CsKLi2Sn2S4 (Cm) was studied in vdW-DF-cx (remark: doubtful: it includes the strain energy of another functional's geometry), where its ΔHf equals -1.06 eV atom⁻¹.
BaPb2SrO4 (P4/mmm) was studied in LDA, where its ΔHf equals -2.28 eV atom⁻¹.
BaTaF7 (P21/m) was studied in r2SCAN, where its ΔHf equals -3.84 eV atom⁻¹.
Within PET-OMat-S (machine-learned potential), MgScAu (P-62m) (remark: doubtful: it relaxed to a cell whose proportions differ from the given one's by over 8%) is found to have a ΔHf of -0.62 eV atom⁻¹.
Within PBEsol, ZnTiTeO6 (P312) is found to have a ΔHf of -1.77 eV atom⁻¹.
Within r2SCAN+U+rVV10, CuPt3O8 (R-3m) is found to have a ΔHf of -0.54 eV atom⁻¹.
Within r2SCAN, La6SnBi (P4/mmm) is found to have a ΔHf of -0.58 eV atom⁻¹.
Within HSE06, Zr3Pt (Pm-3n) is found to have a ΔHf of -0.62 eV atom⁻¹.
LaSc2Zn (Immm) was studied in r2SCAN, where its ΔHf equals -0.13 eV atom⁻¹.
Within r2SCAN+U, melilite-type Ba2MgGe2O7 is found to have a ΔHf of -2.69 eV atom⁻¹.
Au8In2Sb (C2/m) was studied in r2SCAN, where its ΔHf equals -0.04 eV atom⁻¹.
Within r2SCAN, Ta2VAu2 (I4/mmm) is found to have a ΔHf of -0.15 eV atom⁻¹.
CoInIrS4 (Cm) was studied in r2SCAN+rVV10, where its ΔHf equals -0.56 eV atom⁻¹.
Within r2SCAN, lithium indium oxide (P2) is found to have a ΔHf of -1.93 eV atom⁻¹.
NbW2S4 (C2/m) was studied in WC (remark: doubtful: it includes the strain energy of another functional's geometry), where its ΔHf equals -0.82 eV atom⁻¹.
ZnCo3Al2 (P4/mmm) was studied in PET-OMat-S (machine-learned potential), where its ΔHf equals -0.41 eV atom⁻¹.